We ran DFT-r2SCAN on rhombohedral Fe-Ni compound Fe₃Ni (space group R3̄m) and found that its total spin moment is 9.06 μB/formula unit.